Calculated properties

- monoclinic SnSi₂O₆ (space group No. 5): GGA-PBE volume of the unit cell (Z = 2) 267.9 Å³
- tetragonal ordered In₀.₂Al₀.₈P (space group No. 82): PBEsol+D3 volume of the unit cell (20 atoms) 420.9 Å³, volume per atom 21.04 Å³
- rhombohedral CdZnSSe (space group No. 160): PET-OMat-S (machine-learned potential) volume of the unit cell (hexagonal axes) 298.2 Å³, number of atoms in the cell 12
- orthorhombic HfOBr₂ (space group No. 44): r²SCAN volume of the unit cell (Z = 2) 205.6 Å³, volume per atom 25.70 Å³